Simulation summary

r2SCAN+U, at 300 K with vibrations predicts that Mo$_2$Tm$_2$O$_7$ in I4$_1$/a has a r2SCAN+U volume at 300 K including vibrational effects of 12.22 Å³ per atom.